{"formula": "Ba2Cu2RhO6", "sg": "C2/m", "xc": "r2SCAN+U", "saturation magnetisation μ_0M_s [T]": 0.22}